r2SCAN predicts that La2Mn2O3Se2 (I4/mmm) has a specific heat at constant volume at 298 K of 0.339 J g⁻¹ K⁻¹.
a learned potential predicts that amorphous Ge32Si16Sb7Te23.4Se21.6 has a density ρ of 4.580 g/cm^3, an atomic number density ρ0 of 33.157 atoms/nm³ and an average coordination of 3.088.
r²SCAN+rVV10 gives AuNa2AsI6 (R3) an average net Bader charge per Na atom of 0.86 e, an average net Bader charge per Au atom of 0.02 e, an average net Bader charge per As atom of 0.65 e and an average net Bader charge per I atom of -0.40 e.
r2SCAN gives Be4Ni3Co (R3) a shear modulus of 47 GPa and an elastic modulus of 129 GPa.
r2SCAN predicts that the (100) face of Ti2CaSrO6 (Pmc2_1) (terminated by SrO over O and, on the other side, terminated by O over Ti) has a mean surface energy γ of 1.23 J/m2, a position of filled surface states above the valence band edge of 0.86 eV, a depth of empty surface states below the conduction band minimum of 0.24 eV and an average isotropic surface stress (positive = tensile) of 2.1 N/m.
HSE06 gives GaAl2InAsPSb2 (P1) (2 + 2 superlattice) a density ρ of 4.651 g/cm^3, a ⟨dNN⟩ of 2.495 Å, a lattice constant a of 5.950 Å, a unit-cell parameter b of 5.958 Å, a c-axis length of 11.84 Å and a mean nearest-neighbour (NN) distance of phosphorus for a coordination number of 4 of 2.443 Å.
r²SCAN+rVV10 predicts that CeNi (Cmcm) (remark: the magnetic order is undecided) has a maximum atomic magnetic moment μ_max of 0.65 μB, a spontaneous magnetization of 0.24 T, a magnitude of the spin polarisation P at the Fermi energy of 51 % and an energy of the lowest non-ferromagnetic order relative to the ferromagnetic state of 3.6 meV per magnetic atom.
r²SCAN+rVV10 predicts that amorphous germanium-antimony-tellurium-selenium (28 at.% Ge, 14 at.% Sb, 34 at.% Te and 24 at.% Se) (remark: a learned potential made the glass; this method failed its lab check; its conductivities tend to be low) has a κAF at 600 K of 0.153 W/(m·K).
r²SCAN+rVV10 predicts that Zr3BrCl7 (P3m1) has a mean atomic volume of 25 Å^3/atom.
DD-RSH-CAM gives substitutional Al on the Ge site in cristobalite-like GeSe2 (I-42d) (remark: further charges may be stable) an ε(+/-) − Ev of 0.57 eV and an Ec − ε(+/-) of 2.43 eV.
r²SCAN+U gives the (110) face of alpha-CoSO4 (terminated by a half layer of Co over O) a surface energy of 0.8 J/m2.
r2SCAN gives Mo2AgK3O8 (P-3m1) a per-atom electron population of the occupied K(3p) states of 6.0, an occupied K 3p band center relative to the valence band maximum of -12.35 eV, a per-atom electron population of the occupied Ag(4d) states of 9.9, an occupied Ag 4d band center relative to the valence band maximum of -1.08 eV, a per-atom electron population of the occupied Mo(4d) states of 3.5 and an occupied Mo 4d band center relative to the valence band maximum of -4.47 eV.
evGW0@PBEsol gives AgHS (Aem2) (-1.5% biaxial strain in the (100) plane) a calculated energy band gap of 3.2 eV.
r²SCAN+rVV10 gives Rb3Pr2BiS6 (C2/m) a mean Bader basin volume V_Bader of Rb of 27.9 Å^3, a mean Bader basin volume V_Bader of Pr of 20.1 Å^3, a mean Bader basin volume V_Bader of Bi of 22.5 Å^3 and a mean Bader basin volume V_Bader of S of 33.9 Å^3.
r2SCAN gives Ag3Pd2Mg4 (P-3m1) an average net Bader charge per Mg atom of 1.56 e, an average net Bader charge per Pd atom of -1.64 e and an average net Bader charge per Ag atom of -0.99 e.
r2SCAN gives PtPd2Y (P4/mmm) an imaginary dielectric function ε2 (interband only) at 3 eV of 17 and an imaginary dielectric function ε2 (interband only) at 5 eV of 9.9.
r²SCAN + SOC predicts that Mg2TaN3 (C2/m) has an intrinsic conductivity per unit relaxation time (σ/τ) at T = 900 K of 0.00056 ×10¹⁸ per Ω m s.
r²SCAN+rVV10 gives PtGeS (Pca2_1) (temperature: 300) a highest principal lattice thermal conductivity (LTC) at 300 K from an r2SCAN phonon BTE calculation of 29.06 W/(m·K), an average LTC at 300 K excluding isotope scattering, from r2SCAN Boltzmann transport calculations of 26.75 W/(m·K), a proportion of heat-carrying phonon scattering due to four-phonon interactions in an r2SCAN BTE calculation at 300 K of 3.0 %, a phonon mean free path at which the normalized cumulative κL reaches 0.5 (BTE with r2SCAN, T = 300 K) of 154.3 nm, an a-axis lattice thermal conductivity at 300 K (r2SCAN, phonon BTE) of 26.08 W/(m·K) and a κ_lat,b (300 K, BTE, r2SCAN) of 21.93 W/(m·K).
r2SCAN gives Al4PdRu3 (Im-3m) a formation energy per atom of -0.8 eV per atom.
r2SCAN gives the (112) surface of LaY(AsO4)2 (I-4) (ending in O over 2 O, from the bulk band edges) a surface ionization potential of 7.7 eV.
DD-RSH-CAM gives substitutional Sn on the Bi site in Bi2Ca2Se5 (P-3m1) an ε(+/0) − Ev of 0.69 eV, an Ec − ε(+/0) of 0.84 eV, an ε(0/-) − Ev of 0.75 eV and an Ec − ε(0/-) of 0.78 eV.
r2SCAN gives CaB4O7 (Pmn2_1) a mean Bader basin volume V_Bader of Ca of 12.1 Å^3, a mean Bader basin volume V_Bader of B of 1.1 Å^3 and a mean Bader basin volume V_Bader of O of 11.5 Å^3.
r²SCAN with HSE06 band edges gives a Zn antisite on the Si site in wurtz-stannite ZnAg2SiS4 an ε(0/-) − Ev of 0.70 eV, an Ec − ε(0/-) of 1.84 eV, an ε(-/2-) − Ev of 1.11 eV and an Ec − ε(-/2-) of 1.43 eV.
HSE06 + SOC gives Cu5YBa2S6 (C2/m) an undoped thermopower S at 900 K with relaxation time inversely proportional to the DOS of -688 μV K⁻¹.